Calculated properties

crystal & space group & case & method & remark & mean energy to give off all its H2 [eV per molecule] \\
\hline
trigonal CoNi2H2 & P-3m1, trigonal & species: H2, start: crystal & r2SCAN meta-GGA & the crystal is unstable & -0.40 \\